Simulation summary

| Crystal | Space group | System | Method | Polaron binding energy [eV] | Height of the level above the top of the valence band [eV] | Lattice distortion energy [eV] | Hopping barrier [eV] |
|---|---|---|---|---|---|---|---|
| Ca2HfO6Zr | P2_1/c | self-trapped hole polaron | DFT (r2SCAN) | 0.66 | 1.90 | 1.24 | 0.27 |